Simulation summary

With DFT-r2SCAN, we obtain for orthorhombic ZrV5Mo6 (Immm) a Fermi-level density of states of 0.80 per eV per atom.

Calculations on tetragonal SrRuGe (P4/nmm) with r2SCAN+rVV10 yield a Fermi-level density of states of 0.24 per eV per atom.

With DFT-r2SCAN, we obtain for orthorhombic RuIr3Ga4 (Pmmm) a Fermi-level density of states of 0.18 per eV per atom.

Calculations on monoclinic Ca5Rh2 (C2/m) with DFT-r2SCAN yield a Fermi-level density of states of 0.61 per eV per atom.